## CdHgSSe in Pmm2
Stillinger-Weber (force field) results
average volume per atom: 26.4 Å3/atom

## InGaAsSb in P4/mmm, tetragonal
HSE12 results
average volume per atom: 23.3 Å3/atom

## MoCo2Al in Fm-3m, cubic
GGA-PBEsol results
average volume per atom: 12.3 Å3/atom

## PdHgS2 in P3m1, trigonal
GGA-PBEsol results
average volume per atom: 19.9 Å3/atom